{"compound": "trigonal CuSbSn", "space_group": "P3m1", "method": "r2SCAN+rVV10", "cell volume V [Å³]": 68.05, "number of formula units Z": 1, "volume per atom [Å³]": 22.68}
{"compound": "GaAlN2", "space_group": "Pmc21", "method": "LDA", "cell volume V [Å³]": 85.38, "number of formula units Z": 2}
{"compound": "cubic CGe3Si4", "space_group": "P-43m", "method": "PET-MAD-S 1.6 (machine-learned potential)", "cell volume V (8 atoms) [Å³]": 143.8}
{"compound": "Y2PdAgGa4", "space_group": "Amm2", "method": "r2SCAN", "cell volume V (16 atoms) [Å³]": 299.8}